Calculated properties

Ca2Ti3O8 (C2/m) | DFT (r2SCAN) | cell volume V: 319.5 Å³ | number of formula units Z: 2 | volume per atom: 12.29 Å³
Mg6AgAl (Fmmm) | PET-OMat-S (machine-learned potential) | volume of the unit cell: 667.7 Å³ | number of atoms in the cell: 32 | volume per atom: 20.86 Å³
Ge3Si3N8 (Imm2) | DFT-PBE | conventional cell volume: 262.5 Å³ | number of formula units Z: 2
Y6Co4AgAu (I4/mmm) | HSEsol (remark: doubtful) | cell volume: 497.0 Å³ | number of atoms in the cell: 24
Be6Te4I3Br (I-42d) | r²SCAN+rVV10 | volume of the unit cell: 2841 Å³ | number of formula units Z: 8 | volume per atom: 25.37 Å³
CaY2Mg (P4mm) | DFT (r2SCAN) | volume of the unit cell: 131.2 Å³ | number of atoms in the cell: 4
TaV5O12 (C2/m) | PET-OMat-S (machine-learned potential) | unit cell volume (Z = 2): 383.1 Å³ | volume per atom: 10.64 Å³
SiGe (Pmc21) | GFN1-xTB (tight binding) | unit cell volume: 277.2 Å³ | number of formula units Z: 6 | volume per atom: 23.10 Å³
SrTe3O8 (C2/c) | hybrid DFT (HSE06) | conventional cell volume (48 atoms): 705.1 Å³ | volume per atom: 14.69 Å³
VCr5Mo (P21/m) | BEEF-vdW | unit-cell volume (14 atoms): 174.5 Å³
Hf2SiGeO8 (I-4m2) | hybrid DFT (HSE06) | cell volume V: 265.7 Å³ | number of formula units Z: 2 | volume per atom: 11.07 Å³
Mn3Pa2O8 (C2/m) | r²SCAN+U | volume of the conventional unit cell (26 atoms): 346.3 Å³
YPd8Pt4 (I4/mmm) | DFT (r2SCAN) | unit cell volume: 428.7 Å³ | number of formula units Z: 2
tribarium tungstate (Ba3WO6) (C2/m) | DFT-PBEsol | cell volume (20 atoms): 331.2 Å³ | volume per atom: 16.56 Å³
HfPdCuIn (F-43m) | r²SCAN+D3(BJ)-ATM+SOC | cell volume (Z = 4): 266.4 Å³
Pd2PtIn3 (P-3m1) | rev-vdW-DF2 | unit cell volume: 108.5 Å³ | number of atoms in the cell: 6
Y3InRh4O12 (Pmc21) | DFT (r2SCAN) | conventional cell volume: 452.8 Å³ | number of atoms in the cell: 40
TlNbC2 (P63mc) | MACE-MPA-0+D3(BJ) (machine-learned potential) | unit cell volume: 128.1 Å³ | number of formula units Z: 2
PbMg2SeTe2 (Imm2) | PET-OMAD-S (machine-learned potential) | unit cell volume (12 atoms): 417.9 Å³
BaAu2In (P63/mmc) | DFT (r2SCAN) | volume of the unit cell (Z = 2): 222.4 Å³
ZrSnSSe3 (P3m1) | CHGNet 0.3.0+D3(BJ) (machine-learned potential) | unit cell volume (6 atoms): 143.0 Å³
RbLi2SbBr6 (R-3) | DFT-PBEsol | conventional cell volume (hexagonal axes, 30 atoms): 1003 Å³
Pd6Cu5Ge (Cmmm) | DFT (r2SCAN) | volume of the unit cell: 321.1 Å³ | number of formula units Z: 2 | volume per atom: 13.38 Å³
Sc2MoGa5 (I4mm) | DFT (r2SCAN) | unit cell volume: 265.8 Å³ | number of atoms in the cell: 16 | volume per atom: 16.61 Å³
zircon-type ytterbium orthovanadate | PET-OMat-S (machine-learned potential) | unit cell volume (Z = 4): 316.6 Å³
NaZnP (P4/nmm) | DFT (r2SCAN) | conventional cell volume (6 atoms): 111.1 Å³
HfSnO4 (P21/c) | DFT-PBEsol | cell volume V (Z = 2): 147.7 Å³ | volume per atom: 12.31 Å³
SnPt3S4Se2Te2 (Cm) | rVV10 | unit cell volume (24 atoms): 546.8 Å³ | volume per atom: 22.78 Å³
bismuth sulfide bromide (BiSBr) (P21/m) | r²SCAN+D3(BJ) | conventional cell volume: 182.6 Å³ | number of atoms in the cell: 6
HfTaNbN3 (I4mm) | SevenNet-l3i5 (machine-learned potential) (remark: doubtful: it relaxed to a cell whose proportions differ from the given one's by over 8%) | unit cell volume: 139.2 Å³ | number of atoms in the cell: 12
Ruddlesden-Popper barium orthostannate (I4/mmm) | hybrid DFT (HSE06) | volume of the unit cell: 228.8 Å³ | number of formula units Z: 2 | volume per atom: 16.35 Å³
C3Si5 (R3m) | MEAM (force field) (remark: doubtful: it relaxed to a cell whose proportions differ from the given one's by over 8%) | conventional cell volume (hexagonal axes): 301.6 Å³ | number of atoms in the cell: 24